DFT results

## Al2NP [Pmc21, no. 26]
PET-OMat-S (machine-learned potential) results
volume of the conventional unit cell (Z = 2): 120.0 Å³

## Sr6Al2Bi [Immm, no. 71]
r²SCAN results
volume of the conventional unit cell (36 atoms): 1431 Å³